| Crystal | Space group | Method | Depth of the self-trapped hole's level [eV] | Hole self-trapping energy [eV] |
|---|---|---|---|---|
| weberite Sr2Sb2O7 | - | r²SCAN | 1.53 | 0.48 |
| Ho12Si5S28 | P1 | r²SCAN | 0.92 | 0.36 |